{"compound": "In2Ga2S3Te", "space_group": "No. 156", "method": "rVV10", "computed smallest direct gap [eV]": 0.167}
{"compound": "indium disilicate", "space_group": "No. 12", "system": "uniaxial [010] strain of -2.4%, laterally clamped", "method": "r²SCANh", "computed smallest direct gap [eV]": 4.793}